{"compound": "C14H17NO2S3", "space_group": "P-1", "method": "r2SCAN+rVV10 shifted to the HSE06 gap", "RI at 589 nm (vibration direction 41° from a)": 1.71, "index of refraction at 14° to the b-axis for a wavelength of 589 nm": 1.83, "principal index of refraction at λ = 589 nm with vibration direction 36° from c": 1.97}
{"compound": "tetragonal Cs2CuF5", "space_group": "P4/mmm", "method": "r2SCAN shifted to the HSE06 gap", "index of refraction at 589 nm for light polarized perpendicular to the c-axis": 1.54, "refractive index nc at 589 nm": 1.70}
{"compound": "orthorhombic O4SbSc", "space_group": "Cmmm", "method": "r2SCAN shifted to the HSE06 gap", "index of refraction for a-polarized light (589 nm)": 2.00, "b-axis refractive index at 589 nm": 1.91, "refractive index nc at 589 nm": 2.05}
{"compound": "orthorhombic rubidium zinc chloride (Rb2ZnCl4)", "space_group": "Pnma", "method": "r2SCAN+rVV10 shifted to the HSE06 gap", "index of refraction for a-polarized light (589 nm)": 1.66, "b-axis refractive index at 589 nm": 1.65, "refractive index nc at 589 nm": 1.65}
{"compound": "triclinic CdCl14Fe", "space_group": "P1", "method": "r2SCAN+rVV10 shifted to the HSE06 gap", "index of refraction at 42° to the b-axis for a wavelength of 589 nm": 1.21, "RI at 589 nm (vibration direction 25° from a)": 1.89, "principal index of refraction at λ = 589 nm with vibration direction 45° from c": 2.20}
{"compound": "monoclinic S4SiSnSr", "space_group": "P21/m", "method": "r2SCAN shifted to the HSE06 gap", "refractive index along a* (λ = 589 nm)": 2.54, "refractive index nc at 589 nm": 2.65, "b-axis refractive index at 589 nm": 2.66}
{"compound": "monoclinic Br5KPu", "space_group": "C2/c", "method": "r2SCAN+rVV10 shifted to the HSE06 gap", "principal index of refraction at λ = 589 nm with vibration direction 23° from c": 1.98, "b-axis refractive index at 589 nm": 2.37, "RI at 589 nm (vibration direction 46° from a)": 2.68}
{"compound": "tetragonal Ba4KOSb3", "space_group": "I4/mcm", "method": "r2SCAN+rVV10 shifted to the HSE06 gap", "index of refraction at 589 nm for light polarized perpendicular to the c-axis": 3.26, "refractive index nc at 589 nm": 3.10}
{"compound": "DyErO2Br2", "space_group": "P4mm", "method": "r2SCAN+rVV10 shifted to the HSE06 gap", "index of refraction at 589 nm for light polarized perpendicular to the c-axis": 2.06, "refractive index nc at 589 nm": 1.96}
{"compound": "AgTeO3", "space_group": "P21/m", "method": "r2SCAN shifted to the HSE06 gap", "refractive index nc at 589 nm": 2.19, "b-axis refractive index at 589 nm": 2.28, "refractive index along a* (λ = 589 nm)": 2.29}
{"compound": "rhombohedral AsBaBrSr", "space_group": "R3m", "method": "r2SCAN+rVV10 shifted to the HSE06 gap", "index of refraction at 589 nm for light polarized perpendicular to the c-axis": 2.86, "refractive index nc at 589 nm": 2.69}
{"compound": "alpha-nitrate of potash", "method": "r2SCAN shifted to the HSE06 gap", "index of refraction for a-polarized light (589 nm)": 1.36, "b-axis refractive index at 589 nm": 1.63, "refractive index nc at 589 nm": 1.63, "measured": "refractive index 1.44 (orthorhombic nitre, at 589 nm, mean refractive index), refractive index 1.335 (at 589 nm, lower of two listed indices)"}
{"compound": "monoclinic C15H18BrNO3", "space_group": "P21", "method": "r2SCAN+rVV10 shifted to the HSE06 gap", "589 nm index of refraction with vibration direction approximately normal to (100)": 1.68, "b-axis refractive index at 589 nm": 1.72, "principal index of refraction at λ = 589 nm with vibration direction 7° from c": 1.80}
{"compound": "rhombohedral GST-124", "method": "r2SCAN+rVV10 shifted to the HSE06 gap", "index of refraction at 589 nm for light polarized perpendicular to the c-axis": 4.46, "refractive index nc at 589 nm": 5.74, "measured": "GeSb2Te4 (amorphous): refractive index 4.1 (film, at 650 nm); GeSb2Te4 (rock salt, Fm-3m): refractive index 3.6 (film, at 650 nm, metastable crystalline)"}
{"compound": "trigonal BaCaO6Pu", "space_group": "P-31c", "method": "r2SCAN shifted to the HSE06 gap + SOC", "index of refraction at 589 nm for light polarized perpendicular to the c-axis": 2.33, "refractive index nc at 589 nm": 2.29}
{"compound": "C15H10ClNOS2", "space_group": "P-1", "method": "r2SCAN+rVV10 shifted to the HSE06 gap", "index of refraction at 22° to the b-axis for a wavelength of 589 nm": 1.72, "principal index of refraction at λ = 589 nm with vibration direction 24° from c": 2.09, "RI at 589 nm (vibration direction 12° from a)": 2.18}